Computed values

r²SCAN gives delta-TaN [Fm-3m] a shear modulus of 117 GPa and a Young's modulus of 316 GPa. Experiment gives TaN (ε, P-62m) a Young's modulus of 575.65 GPa (293 K).
r2SCAN+rVV10 with HSE06 band edges gives the ScAlN₂(010) [wurtzite (10-10)]/triclinic HfZrO₄(001) [baddeleyite (001)] heterojunction a valence offset (film less substrate) of 1.85 eV and a conduction offset (film less substrate) of 0.691 eV.
optB88-vdW gives BaIrGeO₆ [P312] (remark: doubtful: it includes the strain energy of another functional's geometry) a formation energy of -1.77 eV per atom.
r²SCAN predicts that Hf₃Rh₅ [Pbam] has a mean Bader basin volume (Hf) of 12.3 Å³ and a mean Bader basin volume (Rh) of 18.4 Å³.
r²SCAN gives Ti₃NbGaGe₇ [C2] a shear modulus of 96 GPa and a Young's modulus of 230 GPa.
HSE06+D3 predicts that Sb₃AsSe₆ [P2₁/m] has a calculated band gap of 0.39 eV.
PBEsol gives YNi₂Zn₄ [I4/mmm] a resistivity at 300 K of 15.3 μΩ cm.
r²SCAN gives AgCd₂AlS₄ [I-42m] an electron mass (in the ab plane) of 0.22 m_e and an electron mass (along c) of 0.21 m_e.